[r2SCAN meta-GGA] Zr₄GaSi (I422, tetragonal): ΔEf = -0.7 eV atom⁻¹
[CHGNet 0.3.0+D3(BJ) (machine-learned potential)] LiHgBr₃ (C2/m, monoclinic), +1% biaxial strain in the (001) plane, other dimensions held (remark: without LO-TO splitting): ω_max(Γ) = 216 cm-1